Computed values

As1 Os1 Se1 in P21/c by r2SCAN -> conventional cell volume 214.0 Å³, number of atoms in the cell 12, volume per atom 17.83 Å³
bismuth tellurobromide in P21/m by rVV10 -> conventional cell volume (6 atoms) 219.8 Å³, volume per atom 36.63 Å³
In7 La1 Ni5 in Imm2 by r2SCAN -> conventional cell volume 467.5 Å³, number of atoms in the cell 26
As1 Ge3 K1 S5 in P1 by r²SCAN+rVV10 -> conventional cell volume (10 atoms) 241.9 Å³
Al3 Ru1 in P63/mmc by MACE-MPA-0 (machine-learned potential) -> conventional cell volume (8 atoms) 122.3 Å³
Rh2 Sc3 Si2 in Pbcm by r2SCAN -> conventional cell volume 492.0 Å³, number of formula units Z 4
B2 Eu3 Ni7 in R-3m by r2SCAN -> conventional cell volume (hexagonal axes, 36 atoms) 492.5 Å³
Ba1 Ir1 Sm1 in Pnma by r2SCAN -> conventional cell volume 355.2 Å³, number of formula units Z 4
TlInS2-II in R-3m by PBEsol -> conventional cell volume (hexagonal axes, Z = 3) 279.6 Å³
Co1 Ge2 Ru1 Y1 in I-4m2 by r2SCAN -> conventional cell volume 166.5 Å³, number of atoms in the cell 10
Ca5LaZn6 in Cmmm by r2SCAN -> conventional cell volume 594.7 Å³, number of formula units Z 2
Ag1 In1 Sc2 in Fm-3m by AM05 -> conventional cell volume 331.9 Å³, number of atoms in the cell 16
RhCu in P-6m2 by PBEsol -> conventional cell volume 25.63 Å³, number of atoms in the cell 2
In2 N5 Sc3 in C2/m by LDA -> conventional cell volume (20 atoms) 229.7 Å³
Mg1 O4 Zn3 in Pmm2 by PBEsol -> conventional cell volume 94.76 Å³, number of formula units Z 1
Si1 Ta1 Ti1 in P-62m by r2SCAN -> conventional cell volume 140.8 Å³, number of formula units Z 3
Ni1 Ru2 W1 in P4/mmm by r2SCAN -> conventional cell volume 53.41 Å³, number of atoms in the cell 4
InGaAl2Sb4 in I-4 by r2SCAN -> conventional cell volume 489.8 Å³, number of formula units Z 2
TaSiC2 in R3m by r2SCAN -> conventional cell volume (hexagonal axes, 12 atoms) 147.1 Å³
Ge2 Pb3 Sn2 in R3m by PBEsol -> conventional cell volume (hexagonal axes, 42 atoms) 1418 Å³, volume per atom 33.77 Å³
Mg1 Se2 Zn1 in P-4m2 by HSE03 -> conventional cell volume 98.95 Å³, number of formula units Z 1
Al1 Ga2 In3 P6 in P-4m2 by LDA -> conventional cell volume (12 atoms) 266.8 Å³
Ba2Al2GeSi in Pmm2 by rev-vdW-DF2 -> conventional cell volume 166.0 Å³, number of formula units Z 1, volume per atom 27.67 Å³
Ca2 In5 Ir3 in Cmc21 by r2SCAN -> conventional cell volume 858.8 Å³, number of formula units Z 4